We ran r²SCAN+rVV10 on NaAlTeS (Cc) and found that its conduction-band density-of-states effective mass is 0.28 m_0, its effective conduction band density of states (300 K) is 3.7e+18 per cm³, its CB1–CB2 separation is 0.04 eV, its hole eff. mass is 1.7 m_0, its hole density-of-states effective mass is 4.3 m_0 and its valence band effective density of states N$_{v}$ at room temperature is 2.2e+20 per cm³. We ran r²SCAN on Pr$_{2}$WN$_{4}$ (Fddd) and found that its conduction-band density-of-states effective mass is 0.37 m_0, its effective conduction band density of states (300 K) is 5.7e+18 per cm³, its CB1–CB2 separation is 1.37 eV, its hole eff. mass is 1.4 m_0, its hole density-of-states effective mass is 2.2 m_0 and its valence band effective density of states N$_{v}$ at room temperature is 8e+19 per cm³. When Ac2CdZrO6 (P21/c) is calculated with r²SCAN, the conduction-band density-of-states effective mass is 0.40 m_0, the effective conduction band density of states (300 K) is 6.4e+18 per cm³, the CB1–CB2 separation is 0.36 eV, the hole eff. mass is 1.4 m_0, the hole density-of-states effective mass is 1.5 m_0 and the valence band effective density of states N$_{v}$ at room temperature is 4.8e+19 per cm³. We ran r²SCAN+rVV10 on C$_{6}$H$_{4}$O$_{2}$NCl (P-1) and found that its conduction-band density-of-states effective mass is 3.0 m_0, its effective conduction band density of states (300 K) is 1.3e+20 per cm³, its CB1–CB2 separation is 0.05 eV, its hole eff. mass is 7.4 m_0, its hole density-of-states effective mass is 6.4 m_0 and its valence band effective density of states N$_{v}$ at room temperature is 4.1e+20 per cm³. When HgC$_{12}$N$_{6}$H$_{8}$Br$_{2}$ (P-1) is calculated with r²SCAN+rVV10, the conduction-band density-of-states effective mass is 5.0 m_0, the effective conduction band density of states (300 K) is 2.8e+20 per cm³, the CB1–CB2 separation is 0.37 eV, the hole eff. mass is 2.1 m_0, the hole density-of-states effective mass is 3.6 m_0 and the valence band effective density of states N$_{v}$ at room temperature is 1.7e+20 per cm³. When KNaAgSb (P2$_{1}$/m) is calculated with r²SCAN+rVV10, the conduction-band density-of-states effective mass is 0.45 m_0, the effective conduction band density of states (300 K) is 7.6e+18 per cm³, the CB1–CB2 separation is 0.52 eV, the hole eff. mass is 1.3 m_0, the hole density-of-states effective mass is 2.4 m_0 and the valence band effective density of states N$_{v}$ at room temperature is 9.5e+19 per cm³. We ran r²SCAN on Mg$_{3}$Si$_{2}$As$_{4}$ (C2/c) and found that its conduction-band density-of-states effective mass is 0.41 m_0, its effective conduction band density of states (300 K) is 6.7e+18 per cm³, its CB1–CB2 separation is 0.30 eV, its hole eff. mass is 0.63 m_0, its hole density-of-states effective mass is 2.3 m_0 and its valence band effective density of states N$_{v}$ at room temperature is 8.5e+19 per cm³. When VO(SeO$_{4}$) (C2/c) is calculated with r²SCAN, the conduction-band density-of-states effective mass is 5.1 m_0, the effective conduction band density of states (300 K) is 2.9e+20 per cm³, the energy distance to the next-lowest conduction band with the same spin orientation is 0.00 eV, the hole eff. mass is 14 m_0, the hole density-of-states effective mass is 13 m_0 and the valence band effective density of states N$_{v}$ at room temperature is 1.2e+21 per cm³. We ran r²SCAN on γ-NaAlO$_{2}$ and found that its conduction-band density-of-states effective mass is 0.44 m_0, its effective conduction band density of states (300 K) is 7.4e+18 per cm³, its CB1–CB2 separation is 3.15 eV, its hole eff. mass is 3.4 m_0, its hole density-of-states effective mass is 3.0 m_0 and its valence band effective density of states N$_{v}$ at room temperature is 1.3e+20 per cm³. We ran r²SCAN on La$_{5}$Ge$_{3}$N$_{9}$ (Aea2) and found that its conduction-band density-of-states effective mass is 2.8 m_0, its effective conduction band density of states (300 K) is 1.2e+20 per cm³, its CB1–CB2 separation is 0.00 eV, its hole eff. mass is 2.0 m_0, its hole density-of-states effective mass is 1.8 m_0 and its valence band effective density of states N$_{v}$ at room temperature is 6.2e+19 per cm³. We ran r²SCAN on KLiMoO$_{4}$ (Cc) and found that its conduction-band density-of-states effective mass is 18 m_0, its effective conduction band density of states (300 K) is 2e+21 per cm³, its CB1–CB2 separation is 0.01 eV, its hole eff. mass is 9.3 m_0, its hole density-of-states effective mass is 9.9 m_0 and its valence band effective density of states N$_{v}$ at room temperature is 7.8e+20 per cm³. We ran r²SCAN+rVV10 on C$_{4}$H$_{8}$Cl$_{2}$CuN$_{2}$O$_{4}$ (C2/c) and found that its conduction-band density-of-states effective mass is 14 m_0, its effective conduction band density of states (300 K) is 1.3e+21 per cm³, its energy distance to the next-lowest conduction band with the same spin orientation is 0.00 eV, its hole eff. mass is 4.2 m_0, its hole density-of-states effective mass is 5.8 m_0 and its valence band effective density of states N$_{v}$ at room temperature is 3.5e+20 per cm³. We ran r²SCAN on Ag$_{2}$InGaS$_{4}$ (I-4) and found that its conduction-band density-of-states effective mass is 0.16 m_0, its effective conduction band density of states (300 K) is 1.7e+18 per cm³, its CB1–CB2 separation is 1.94 eV, its hole eff. mass is 1.0 m_0, its hole density-of-states effective mass is 1.3 m_0 and its valence band effective density of states N$_{v}$ at room temperature is 3.7e+19 per cm³. When RbLiV$_{2}$O$_{6}$ (C2/c) is calculated with r²SCAN, the conduction-band density-of-states effective mass is 5.5 m_0, the effective conduction band density of states (300 K) is 3.2e+20 per cm³, the CB1–CB2 separation is 0.01 eV, the hole eff. mass is 9.4 m_0, the hole density-of-states effective mass is 11 m_0 and the valence band effective density of states N$_{v}$ at room temperature is 9e+20 per cm³. We ran r²SCAN on Na$_{4}$CeTb$_{3}$S$_{8}$ (R-3m) and found that its conduction-band density-of-states effective mass is 0.80 m_0, its effective conduction band density of states (300 K) is 1.8e+19 per cm³, its energy distance to the next-lowest conduction band with the same spin orientation is 0.00 eV, its separation between E$_{c}$↑ and E$_{c}$↓ is 0.04 eV, its hole density-of-states effective mass is 18 m_0 and its valence band effective density of states N$_{v}$ at room temperature is 2e+21 per cm³. When K$_{3}$As$_{2}$Br$_{6}$Cl$_{3}$ (P-3m1) is calculated with r²SCAN+rVV10, the conduction-band density-of-states effective mass is 0.36 m_0, the effective conduction band density of states (300 K) is 5.4e+18 per cm³, the CB1–CB2 separation is 0.82 eV, the hole eff. mass is 1.0 m_0, the hole density-of-states effective mass is 2.9 m_0 and the valence band effective density of states N$_{v}$ at room temperature is 1.3e+20 per cm³.